Calculated properties

At the r2SCAN level, the XPS Mn 2p signal of BiMnVO5 (bismuth manganese vanadium oxide) (P-1, No. 2) (reference: ferromagnetic MnP, in space group 62) shows a ΔBE (initial-state contribution) of -2.04 eV.